Calculations on a Pt5Ga3 contact on 4H-SiC(000-1) with r²SCAN with HSE06 band edges (remark: this method failed its lab check) yield a φBn of 1.00 eV and a φBp of 2.14 eV.
Calculations on orthorhombic BaTiO3(100) contacted by LaRu2(100) with r²SCAN+rVV10 with HSE06 band edges (remark: this method failed a lab check: a barrier's change between two metals on one substrate) yield a φBn of 0.17 eV and a φBp of 3.35 eV.
Calculations on an YC2 contact on Ge(110) with r²SCAN with HSE06 band edges (remark: this method failed its lab check) yield a φBn of 0.48 eV and a φBp of 0.17 eV.
Calculations on SnO2(100) contacted by Zr9S2(001) with r²SCAN+rVV10 with HSE06 band edges (remark: this method failed a lab check: a barrier's change between two metals on one substrate) yield a φBn of -0.54 eV and a φBp of 3.39 eV.
With r²SCAN+rVV10 with HSE06 band edges, we obtain for CaO(100) contacted by ZrNi3(10-10) (remark: this method failed a lab check: a barrier's change between two metals on one substrate) a φBn of 1.67 eV and a φBp of 3.64 eV.
Calculations on La2Sn2O7(100) contacted by SrRuO3(101) with r²SCAN+rVV10 with HSE06 band edges (remark: this method failed a lab check: a barrier's change between two metals on one substrate) yield a φBn of 1.66 eV and a φBp of 2.78 eV.
Calculations on a VNi3 contact on diamond(001) with r²SCAN with HSE06 band edges (remark: this method failed its lab check) yield a φBn of 4.34 eV and a φBp of 0.96 eV.
Calculations on Ru(0001) on ZnO(10−10) (wurtzite structure) with r²SCAN+rVV10 with HSE06 band edges yield a φBn of 0.264 eV. When Ru on ZnO is measured, the Schottky barrier for electrons is 0.76 eV (epitaxial MBE film on sapphire).
With r²SCAN+rVV10 with HSE06 band edges, we obtain for R-3m PtTe(0001) on Pnma SrCaGe(100) (remark: this method failed a lab check: a barrier's change between two metals on one substrate) a φBn of 0.76 eV and a φBp of 0.10 eV.
Calculations on Fm-3m Cu(100) on R-3 CaSnF6(11-20) with r²SCAN+rVV10 with HSE06 band edges (remark: this method failed a lab check: a barrier's change between two metals on one substrate) yield a φBn of 0.793 eV and a φBp of 7.18 eV.
With r²SCAN+rVV10 with HSE06 band edges, we obtain for Cmcm BaPd(010) on F-43m BeS(110) (remark: this method failed a lab check: a barrier's change between two metals on one substrate) a φBn of 0.352 eV and a φBp of 3.73 eV.
Calculations on ScAu on InAlP2(110) with r²SCAN with HSE06 band edges (remark: this method failed its lab check) yield a φBn of 0.98 eV and a φBp of 1.25 eV.
With r²SCAN+rVV10 with HSE06 band edges, we obtain for SiGe(110) contacted by CoPt(001) (remark: this method failed a lab check: a barrier's change between two metals on one substrate) a φBn of 0.775 eV and a φBp of 0.233 eV.
With r²SCAN+rVV10 with HSE06 band edges, we obtain for P6/mmm YB2(10-10) on Fm-3m CeO2(111) (remark: this method failed a lab check: a barrier's change between two metals on one substrate) a φBn of 0.733 eV and a φBp of 2.74 eV.
Calculations on Ir(001) on SrO-ended SrTiO3(001) (cubic perovskite structure) with r²SCAN+rVV10 with HSE06 band edges (remark: the interface didn't stay intact) yield a φBn of 1.03 eV.
With r²SCAN with HSE06 band edges, we obtain for a NbGa3 contact on GaP(001) (remark: this method failed its lab check) a φBn of 1.43 eV and a φBp of 0.80 eV.